Task: estimate the r²SCAN result for Hf₃CP (No. 63).
Answer: Drude plasma frequency 3.35 eV, square root of the mean-square Fermi velocity 4.53 ×10⁵ m/s, bulk resistivity × electron mean free path 20.6 ×10⁻¹⁶ Ω m², minimum plasma frequency 2.88 eV, Drude plasma energy (maximum over directions) 4.12 eV and resistivity–mean free path product along the best axis 14.1 ×10⁻¹⁶ Ω m²

Task: estimate the PBEsol result for TlPbGaH₆ (No. 156).
Answer: lowest optical phonon frequency at Γ (imaginary shown as negative) 26.83 1/cm, mean high-frequency relative permittivity 9.916 and orientationally averaged refractive index in the long-wavelength limit 3.149

Task: estimate the r²SCAN result for a dilute Al impurity in Zr₂Ga₃ (No. 43) (remark: it replaces Ga).
Answer: dissolution energy at saturation 0.01 eV and volume change of the host lattice 0.7 Å³ per solute atom

Task: estimate the r2SCAN+rVV10 result for ordered In₀.₅Al₀.₅P (No. 122).
Answer: density 3.72 g/cm³, E_hull (compound itself excluded from the hull) -2 meV per atom and cohesive energy 3.91 eV per atom

Task: estimate the MACE-MPA-0 (machine-learned potential) result for SrLaSn4 (P2/m).
Answer: VRH shear modulus G 11.91 GPa, E_VRH 32.69 GPa, Poisson's ratio (Voigt–Reuss–Hill average) 0.372, polycrystalline longitudinal elastic wave velocity vl 3.079 km/s, transverse sound velocity vt of the polycrystalline aggregate 1.391 km/s and Debye temperature from elastic constants 147.8 K

Q: What does r²SCAN give for BaRhSnGe₂ (No. 107) (on the lattice of BaNiSnGe2)?
A: The electron-phonon resistivity at 300 K is 21.7 μΩ cm.

Q: What does r2SCAN+rVV10 shifted to the HSE06 gap give for RaMg₂Sb₂ (No. 164)?
A: The calculated absorption edge offset above Eg is 0.60 eV, the threshold energy for direct absorption of 10 per micrometer is 2.13 eV, the α_dir(589 nm) is 7.8 per μm and the theoretical maximum power conversion efficiency of a 0.5 μm thick solar cell from direct absorption is 15.0 %.

Task: estimate the r²SCAN result for 6H-SiC (No. 186) (remark: signs depend on the cell's orientation).
Answer: r13^el -0.54 pm/V and r51^el -0.52 pm/V

Task: estimate the HSE06 result for K2SnP2O7 (P21/c).
Answer: calculated minimum vertical gap between the valence and conduction bands 5.39 eV, calculated band gap in the presence of spin-orbit coupling 5.31 eV and calculated Eg^dir (with SOC) 5.37 eV

Q: What does MACE-MPA-0 (machine-learned potential) give for MgCu₅S₅Se (No. 156)?
A: The average volume per atom is 19.3 Å^3/atom.

Task: estimate the PET-OMat-S (machine-learned potential) result for Mn₃Co₄Al (No. 69).
Answer: average volume per atom 11.5 Å^3/atom

Q: What does r²SCAN give for TiV₂W (No. 123)?
A: The ε′(633 nm) is -0.23 and the imaginary part of the dielectric function at 633 nm is 20.

Q: What does r2SCAN+rVV10 give for CsSrAsSe₄ (No. 11)?
A: The conduction-band effective mass is 0.69 m_0.

Q: What does r²SCAN give for SrCa₂Cu₂Si₂ (No. 166)?
A: The shear elastic modulus is 24.0 GPa, the Young's modulus E is 58.3 GPa, the lateral contraction ratio ν is 0.21, the density is 3.59 g/cm³, the K is 21.9 GPa and the elastic anisotropy index Aᵁ is 6.4.

Task: estimate the r²SCAN result for a (10-1) slab of Gd(SO₄)(OH) (No. 14) (terminated by O (out of O₄H₂) over O (out of GdO), S, O, Gd (out of GdO), O, O₃H₂ (out of O₄H₂) and O).
Answer: energy of occupied surface states above the valence band maximum 0.77 eV and mean in-plane tensile surface stress 0.8 N/m

Task: estimate the r2SCAN with HSE06 band edges result for interstitial Sr (Srᵢ) in Sr₃B₂S₆ (No. 15) (in the growth that favours it most) (remark: further charges may be stable).
Answer: defect formation enthalpy with the Fermi energy at midgap 3.66 eV

Q: What does r²SCAN give for CsTe3I (P21)?
A: The heat of formation is -0.70 eV per atom.

Q: What does the relaxation of a second structure type (r2SCAN) give for CaPo (No. 225)?
A: The DFT bandgap difference (zinc blende minus original structure) is 0.94 eV and the volume change on transformation to the zinc-blende structure is 36.3 %.

Task: estimate the r2SCAN+U+rVV10 result for MoC₃OS₂Cl₇ (No. 7).
Answer: formation energy relative to the convex hull 121 meV per atom and density 2.46 g/cm³

Task: estimate the r²SCAN result for Sc₂SiBr₂ (No. 164).
Answer: magnetization M 0.00 Bohr magnetons per atom

Q: What does r2SCAN+rVV10 give for Fm-3m ThN(100) on Fm-3m PbS(100)?
A: The shortest interatomic distance across the interface is 2.85 Å.

Q: What does r²SCAN give for Sc₃Cu₂Ga₃ (No. 63)?
A: The elastic stiffness C11 is 183 GPa, the elastic stiffness C12 is 59.7 GPa, the elastic stiffness C13 is 65.0 GPa, the elastic stiffness C22 is 168 GPa, the elastic stiffness C23 is 61.7 GPa and the elastic stiffness C33 is 164 GPa.

Task: estimate the r2SCAN+rVV10 result for CsPr₂Ag₃Te₅ (No. 63).
Answer: mean Bader charge on cesium atoms 0.77 e, mean Bader charge on silver atoms 0.10 e, mean Bader charge on praseodymium atoms 1.75 e and mean Bader charge on tellurium atoms -0.91 e

Task: estimate the r²SCAN result for Nb₃Ru₄Ge (No. 166).
Answer: EFG Vzz (Ge) -1.78 ×10²¹ V/m², ηQ(Ge) 0.00, magnitude of CQ(Ge) 8.44 MHz and maximum germanium nuclear quadrupole resonance (NQR) frequency 1.41 MHz

Q: What does r2SCAN+rVV10 give for C11H13BrN2O2S2 (P-1)?
A: The formation energy relative to the convex hull is 305 meV per atom, the cohesive energy is 4.55 eV per atom and the density is 1.74 g/cm³.

Q: What does r²SCAN give for Y2Ir4CuGa3 (P-4m2)?
A: The 4s orbital population per Ga atom (occupied states) is 1.2, the barycentre of the filled part of the Ga 4s band referenced to the Fermi energy is -7.34 eV, the 4p orbital population per Ga atom (occupied states) is 2.3 and the barycentre of the filled part of the Ga 4p band referenced to the Fermi energy is -3.57 eV.

Q: What does r²SCAN give for Zr₄IrRh₃As₄ (No. 215)?
A: The heat of formation is -1.14 eV per atom.

Task: estimate the PBEsol result for Ta₅NbC₆ (No. 12).
Answer: heat of formation -0.67 eV per atom

Q: What does r²SCAN give for Fe₆RhPd (No. 65)?
A: The heat of formation is -0.07 eV per atom.

Q: What does PBEsol+DMFT give for Ti₂Pt₂InBi (No. 122)?
A: The largest persistent d-electron local moment in the paramagnet is 0.039 μ_B and the maximum short-time (τ = 0) d-shell moment is 1.607 μ_B.

Q: What does PBEsol+D3 give for GaO (I4/mmm)?
A: The average volume per atom is 13.8 Å^3/atom.

Task: estimate the r²SCAN result for Mn substituting for Ni in Pt2NiZn (P4/mmm) (1 in 8) (remark: doubtful).
Answer: net spin magnetisation per cell 12.75 μ_B